First-principles data

MgIrSn4 (I4/mcm)
functional: DFT-r2SCAN
permittivity at 633 nm (ε1): 2.8
permittivity at 633 nm (ε2): 26